Task: estimate the PET-OMAD-S (machine-learned potential) result for rock-salt lanthanum monoselenide (LaSe).
Answer: average linear CTE at room temperature 7.586 ×10⁻⁶ K⁻¹, overall Grueneisen parameter (T = 300 K) 1.320, heat capacity C_p at room temperature 48.88 J/(mol K) and entropy at 298.15 K 83.92 J/(mol K)
In experiments on LaSe (Fm-3m), the heat capacity is 11.757 cal/(mol K) (298 K) and the standard entropy is 19.4 cal/(mol K) (298 K).

Q: What does PBEsol give for cubic WNb (Pm3̄m)?
A: The average linear CTE at room temperature is 5.365 ×10⁻⁶ K⁻¹, the overall Grueneisen parameter (T = 300 K) is 1.685, the heat capacity C_p at room temperature is 48.04 J/(mol K) and the entropy at 298.15 K is 63.02 J/(mol K).

Task: estimate the PET-OMAD-S (machine-learned potential) result for γ-titanium monoaluminide (TiAl) (pressure: 2 GPa).
Answer: lowest ω_opt(Γ) (< 0 if imaginary) 274.8 cm⁻¹, average linear CTE at room temperature 9.935 ×10⁻⁶ K⁻¹, overall Grueneisen parameter (T = 300 K) 1.454, heat capacity C_p at room temperature 44.88 J/(mol K) and entropy at 298.15 K 47.02 J/(mol K)
In the lab, TiAl (δ) at ambient pressure shows a standard entropy of 52.3 J/(mol K) (298 K). In the lab, TiAl (L1_0, P4/mmm) at ambient pressure shows a linear thermal expansion coefficient of 11 10⁻⁶/K.

Q: What does PET-OMat, harmonic (on a structure that the potential relaxed and DFT didn't) give for VTc2Sb (Fm-3m) (element: Sb)?
A: The first phononic band gap edge ratio from a machine-learned interatomic potential (upper/lower, 1 when there is no gap) is 1, the zero-point vibrational energy (ZPVE) from a machine-learning interatomic potential is 29.7 meV/atom, the MLIP vibrational entropy S_vib at 298 K is 134.4 J/(mol K), the harmonic vibrational heat capacity at T = 298 K using a machine-learning force field (MLFF) is 94.4 J/(mol K), the average vibrational frequency of Sb from a machine-learning potential is 161 cm⁻¹ and the rms displacement of Sb along one axis at 298 K from a machine-learned potential is 0.065 angstrom.

Q: What does PET-OMAD-S (machine-learned potential) give for trigonal Al₄As₃Sb (P3m1)?
A: The lowest ω_opt(Γ) (< 0 if imaginary) is 46.02 cm⁻¹, the average linear CTE at room temperature is 3.742 ×10⁻⁶ K⁻¹, the in-plane (⊥ c) coefficient of linear thermal expansion at room temperature is 1.779 ×10⁻⁶ K⁻¹, the linear thermal expansion coefficient parallel to the c axis at room temperature is 7.670 ×10⁻⁶ K⁻¹, the overall Grueneisen parameter (T = 300 K) is 0.455 and the heat capacity C_p at room temperature is 179.28 J/(mol K).

Task: estimate the PBEsol, harmonic result for monoclinic barium hexathiodiphosphate(IV) (Ba2P2S6) (P2₁/c).
Answer: ω_upper/ω_lower for the first phonon band gap (PBEsol, 1 if none) 1.08, E_ZPE from PBEsol phonons 43.4 meV/atom, vibrational entropy at 298 K (PBEsol) 311 J/(mol K) and harmonic C_v(298 K) from PBEsol 217 J/(mol K)

Task: estimate the a learned potential, quasi-harmonic to first order, at constant pressure, on a structure that the potential relaxed and DFT didn't result for GdRh3B2 (P6/mmm).
Answer: heat capacity at constant pressure at 300 K by a learned potential 132.0 J/(mol K)

Q: What does a learned potential, harmonic, at constant volume, on a structure that the potential relaxed and DFT didn't give for orthorhombic NiK₂P₂ (Cmcm)?
A: The harmonic vibrational heat capacity at T = 298 K using a machine-learning force field (MLFF) is 115.0 J/(mol K).